Calculated properties

[r2SCAN] Ca2Rh5Ga2Sb [P4/mbm]: N(E_F) with SOC = 0.38 per eV per atom
[HSE06] Rb2CaCl2I2 [I4/mmm], pressurized to 1.5 GPa: calculated minimum direct band gap = 5.420 eV